First-principles data

hexagonal Sn₂Al₃CoSc₃ (#189) by DFT (r2SCAN) => unit cell volume 170.6 Å³, number of formula units Z 1
hexagonal BiSrLi (#194) by hybrid DFT (HSE06) => unit cell volume (Z = 2) 176.8 Å³
monoclinic Ti₅TlSe₈ (#12) by PET-MAD-S 1.6 (machine-learned potential) => unit cell volume (28 atoms) 607.3 Å³
monoclinic ZnMgSbN₃ (#8) by DFT (r2SCAN) => unit cell volume (12 atoms) 158.4 Å³, volume per atom 13.20 Å³
hexagonal Hf₄AsN₄Te (#187) by DFT (r2SCAN) => unit cell volume (10 atoms) 157.5 Å³, volume per atom 15.75 Å³
RhSiTe3 (R-3) by r²SCAN+rVV10 => unit cell volume (hexagonal axes, 30 atoms) 793.8 Å³
cubic Al₂PtRe (#225) by DFT (PBEsol) => unit cell volume 221.6 Å³, number of formula units Z 4
tetragonal AuCaSrBa₂ (#123) by r²SCAN+SOC => unit cell volume 248.1 Å³, number of formula units Z 1
TiNiCuIn (F-43m) by DFT (PBEsol) => unit cell volume 226.3 Å³, number of atoms in the cell 16, volume per atom 14.14 Å³
cubic Rh₂YEr (#225) by DFT (r2SCAN) => unit cell volume (Z = 4) 312.5 Å³, volume per atom 19.53 Å³
tetragonal platinum (#139) by DFT (r2SCAN) => unit cell volume (16 atoms) 260.5 Å³
orthorhombic Ta₄Ti (#69) by EAM (force field) => unit cell volume (Z = 4) 359.8 Å³
hexagonal SnCoY (#189) by r²SCAN+rVV10 => unit cell volume 178.2 Å³, number of formula units Z 3
hexagonal Mo₃Hf₃GeAs₂ (#189) by DFT (PBEsol) => unit cell volume 149.0 Å³, number of atoms in the cell 9
hexagonal close-packed nickel by DFT (PBE) => unit cell volume (2 atoms) 21.80 Å³
orthorhombic Bi₃CaO₇ (#62) by DFT (r2SCAN) => unit cell volume 680.7 Å³, number of formula units Z 4
GaAlTe3 (Cc) by PET-MAD-S 1.6+D3(BJ) (machine-learned potential) => unit cell volume (Z = 4) 627.4 Å³, volume per atom 31.37 Å³
KNiCl3 (Pm-3m) by SevenNet-l3i5 (machine-learned potential) (remark: not the ground state) => unit cell volume 117.3 Å³, number of formula units Z 1
spinel zinc thiochromite by r²SCAN+rVV10 => unit cell volume (56 atoms) 990.1 Å³
Ga8PN7 (Fm-3m) by DFT (PBE) => unit cell volume (64 atoms) 688.3 Å³
TiGeMoS4 (P3m1) by r²SCAN+rVV10 => unit cell volume 131.5 Å³, number of atoms in the cell 7, volume per atom 18.78 Å³
orthorhombic Zn₂Cd₂BeTe₅ (#44) by PET-MAD-S 1.6 (machine-learned potential) => unit cell volume (20 atoms) 594.9 Å³
orthorhombic SnSr₂Te₃Se (#40) by DFT (PBEsol) => unit cell volume 963.2 Å³, number of formula units Z 4
tetragonal Mn₂ScSi₂ (#139) by hybrid DFT (HSE06) (remark: doubtful) => unit cell volume (10 atoms) 166.6 Å³
Li6AsBi (P-6m2) by r²SCAN+SOC => unit cell volume (8 atoms) 149.1 Å³
tetragonal AuInP₂ (#115) by DFT-LDA => unit cell volume (4 atoms) 85.65 Å³
rhombohedral rubidium chlorate (#160) by optB86b-vdW => unit cell volume (hexagonal axes, Z = 3) 255.8 Å³, volume per atom 17.05 Å³
LiPtGa2 (Fm-3m) by PET-OMAD-S (machine-learned potential) => unit cell volume (Z = 4) 225.3 Å³
tetragonal Al₃Co₄Fe (#123) by DFT (r2SCAN) => unit cell volume 90.88 Å³, number of atoms in the cell 8, volume per atom 11.36 Å³
cubic WV₄Ti (#216) by HSEsol => unit cell volume 329.9 Å³, number of atoms in the cell 24
AgHgAsTe3 (Cc) by r²SCAN+rVV10 => unit cell volume (24 atoms) 702.5 Å³, volume per atom 29.27 Å³
orthorhombic FeMo₂Ge₂ (#58) by DFT (PBE) => unit cell volume 289.2 Å³, number of formula units Z 4